tetragonal Cl1 Cu2 I1 in P-4m2 by GFN1-xTB (tight binding) (remark: doubtful: the cell and its end members may not have kept one structure) -> ΔH_mix relative to CuI (F-43m) and CuCl (F-43m) 18.03 meV per atom